Task: estimate the DFT (PBEsol) result for intermetallic NbCu (space group I4_1/amd).
Answer: ΔH_f 0.20 eV atom⁻¹

Q: What does DFT (PBE) give for scandium aluminum gallium nitride (ScAl2GaN4) (space group R-3m) (remark: doubtful: it includes the strain energy of another functional's geometry)?
A: The ΔH_f is -1.08 eV atom⁻¹.

Q: What does hybrid DFT (HSE06) give for Na2BeSiO4 (space group I-4)?
A: The ΔH_f is -2.54 eV atom⁻¹.

Task: estimate the DFT (r2SCAN) result for rhodium hydride (Rh2H) (space group P-4m2).
Answer: ΔH_f 0.09 eV atom⁻¹